orthorhombic Mg2SnO4 (#55) by rigid-ion Morse (force field) => unit cell volume (Z = 2) 156.4 Å³, volume per atom 11.17 Å³
tetragonal NiPtAl4 (#123) by HSE => cell volume (6 atoms) 96.37 Å³, volume per atom 16.06 Å³
Mn2Cu9Bi3 (Amm2) by GGA-PBE => unit cell volume (Z = 2) 460.9 Å³, volume per atom 16.46 Å³
tetragonal Sc3Pd2Zn (#123) by optB88-vdW => volume of the conventional unit cell (Z = 1) 108.5 Å³
Cu2HgGeS3Se (Cm) by PET-OMAD-S (machine-learned potential) => unit cell volume 323.3 Å³, number of atoms in the cell 16, volume per atom 20.20 Å³
tetragonal CaRuB (#129) by HISS => volume of the conventional unit cell 130.2 Å³, number of formula units Z 2
Au3In2Si (Cmcm) by r²SCAN => cell volume V 490.8 Å³, number of atoms in the cell 24, volume per atom 20.45 Å³
rocksalt AgCl (#225) by PBE+D3(BJ) => unit-cell volume (8 atoms) 166.9 Å³